Simulation summary

[DFT (PBEsol)] TaNbBi2 (Pc): unit cell volume = 181.9 Å³, number of formula units Z = 2
[PET-MAD-S 1.6 (machine-learned potential)] W₁₀GeSi₅ (Fmm2): unit cell volume = 920.2 Å³, number of formula units Z = 4